* ScMnNi2 in No. 123: r2SCAN cell volume 55.24 Å³, number of atoms in the cell 4
* RuSb2Te in No. 2: r²SCAN+rVV10 cell volume 402.2 Å³, number of atoms in the cell 16